- Sc₄Ni₃Ga in R-3m: r2SCAN meta-GGA Ga 4p PDOS per atom integrated over occupied states 2.8, occupied Ga 4p band center relative to the Fermi level -2.39 eV